DFT (PBEsol) predicts that orthorhombic ZrPdAl2 (space group Cmcm, #63) has an intrinsic resistivity at 300 K of 25.0 micro-ohm cm.
r2SCAN meta-GGA gives cubic ScRuGa3 (space group Pm-3m, #221) an intrinsic resistivity at 300 K of 29.0 micro-ohm cm.
r2SCAN meta-GGA predicts that La3Ru (space group Pnma) has an intrinsic resistivity at 300 K of 390.0 micro-ohm cm.
r2SCAN meta-GGA predicts that rock-salt ThC has an intrinsic resistivity at 300 K of 53.0 micro-ohm cm. Experimentally, it has a resistivity of 25 μΩ cm (rock salt).
DFT (PBEsol) gives monoclinic Mo2Al3 (space group C2/m, #12) an intrinsic resistivity at 300 K of 68.0 micro-ohm cm.
DFT (PBEsol) predicts that orthorhombic CaLaPdAu (space group Amm2, #38) has an intrinsic resistivity at 300 K of 24.7 micro-ohm cm.
r2SCAN meta-GGA predicts that rhombohedral Cu6Zn (space group R-3, #148) has an intrinsic resistivity at 300 K of 2.3 micro-ohm cm.
DFT (PBEsol) predicts that Ta3Ru (space group Immm) has an intrinsic resistivity at 300 K of 12.1 micro-ohm cm.